First-principles data

At the r2SCAN meta-GGA level, Nb3MoB8 (space group P6/mmm, hexagonal) (partner: Mg(0001), face: (0 0 1)) shows a r2SCAN work of adhesion to Mg(0001) of 3.38 J/m².